Simulation summary

α-alumina, nearest-neighbor Ge(Al)–Zr(Al) pair / DFT-HSE06 / binding energy (positive if they attract) (Fermi level at the valence band's top) -0.36 eV / binding energy (positive if they attract) (Fermi level at mid-gap) -0.36 eV / binding energy (positive if they attract) (between neutral defects) 2.37 eV